DFT results

Within r2SCAN, tetragonal strontium germanide (Sr5Ge3) (I4/mcm, tetragonal) is found to have an occupation n_4s per Ge atom of 1.7, a germanium 4s band centre (filled states only, Fermi level at zero) of -7.46 eV, an occupation n_4p per Ge atom of 4.1 and a germanium 4p band centre (filled states only, Fermi level at zero) of -1.22 eV. monoclinic Gd2Mo3O12 was studied in r2SCAN, where its mean Bader charge on gadolinium atoms equals 2.29 e, its mean Bader charge on molybdenum atoms equals 2.78 e and its mean Bader charge on oxygen atoms equals -1.08 e. hexagonal barium strontium niobium oxide (Ba3SrNb2O9) (P63/m, hexagonal) was studied in r2SCAN, where its n-type DOS effective mass equals 2.8 m₀, its NC (300 K) equals 1.2e+20 per cm³, its energy offset of the second conduction band from the first equals 0.00 eV, its valence-band hole effective mass equals 11 m₀, its density of states effective mass of holes equals 18 m₀ and its effective density of states in the valence band at 300 K equals 1.9e+21 per cm³. Electrons in LiGaRh4O8 (F-43m) was studied in r2SCAN + spin-orbit coupling (remark: The undoped crystal's own electrons and holes change the coefficient by 10 μV/K or more up to 10¹⁸ per cm³ at 900 K, and the second set's often at heavier doping and lower temperature too. Those values hang on the gap, and on giving electrons and holes the same relaxation time. r2SCAN usually makes a gap too narrow. HSE06 gives these bands a gap of 2.67 eV), where its maximum PF/τ at 300 K equals 9.2 ×10¹⁰ W/(m K² s), its maximum PF/τ at 600 K equals 24 ×10¹⁰ W/(m K² s) and its maximum PF/τ at 900 K equals 42 ×10¹⁰ W/(m K² s). orthorhombic intermetallic HfNiZn2 (Cmcm, orthorhombic) was studied in r2SCAN, where its ε″ (interband, 0.5 eV) equals 76, its ε″ (interband, 0.75 eV) equals 48, its ε″ (interband, 1 eV) equals 31, its ε″ (interband, 1.25 eV) equals 24, its ε″ (interband, 1.5 eV) equals 22 and its ε″ (interband, 2 eV) equals 20. Within r2SCAN+rVV10, a (0001)-oriented surface of 1T-VSe2 (Se termination above V) is found to have an E_cleav of 24.1 meV Å⁻² and an azimuthally averaged tensile surface stress of 0.2 N/m. monoclinic tantalum titanium oxide (Ta2TiO6) (C2/m, monoclinic) (ordering with C2/m symmetry, 67% of pairs unlike) was studied in r2SCAN, where its V/N equals 12 Å³ per atom. Within r2SCAN with HSE06's shift, a-Hf0.33Al0.24La0.23Y0.2O0.92N0.5 (remark: a learned potential made the glass) is found to have a calculated Tauc-plot optical bandgap of 3.544 eV and a refractive index at 633 nm of 2.196. Fm-3m Al(100) on Fm-3m TiN(100) was studied in r2SCAN+rVV10, where its interfacial work of separation equals 1.33 J/m2, its smallest cross-interface atomic separation equals 2.02 Å and its V_CPD equals 1.58 eV. rhombohedral intermetallic Hg2RhAl3 (R-3m, rhombohedral) (at 10 GPa) was studied in PBEsol, where its DOS within ~0.2 eV of EF equals 0.271 states/eV per atom, its GH equals 47.57 GPa, its E_VRH equals 129.0 GPa, its elastic modulus C11 equals 187.3 GPa, its elastic modulus C12 equals 113.9 GPa and its elastic modulus C13 equals 111.8 GPa. monoclinic intermetallic CaAg11Al (C2/m, monoclinic) was studied in r2SCAN, where its electrical resistivity at 300 K equals 10 μΩ cm. Within PET-OMAD-S (machine-learned potential), La2Sn2O7 pyrochlore (+3% strain along [110], no Poisson relaxation) is found to have an elastic strain energy of 8.154 meV per atom and a uniaxial stress (tension positive) of 5.505 GPa.